Computed values

Within r²SCAN+rVV10, Bi12Ir15Sb5S16 [R3] is found to have a net moment of 0.0 μB per atom.

C10H2F3 [Amm2, No. 38] was studied in r²SCAN, where its density equals 2.09 g/cm³, its energy above competing phases equals 101 meV/atom, its cohesive energy equals 6.07 eV/atom and its states at Fermi level equals 0.10 per eV per atom.